DFT results

Within r2SCAN, ZnHgSTe [Pmm2] is found to have a volume of the conventional unit cell of 107.8 Å³ and a number of formula units Z of 1. Within r2SCAN, AlInO3 [P63/mmc] is found to have a volume of the conventional unit cell of 108.7 Å³ and a number of formula units Z of 2.